r2SCAN meta-GGA predicts that W2MoN5 (space group Cm) has a cell volume (96 atoms) of 961.9 Å³.
r2SCAN meta-GGA gives RhAlF6 (space group R-3) a volume of the unit cell (hexagonal axes) of 266.7 Å³ and a number of formula units Z of 3.